Simulation summary

compound & space group & method & result \\
\hline
KCaZr2F11 & P-1, No. 2 & r2SCAN & magnetic moment per formula unit 0.00 μB \\
LiBiGe3Te5 & R3m, No. 160 & r2SCAN+rVV10 & total magnetic moment per formula unit 0.00 μB \\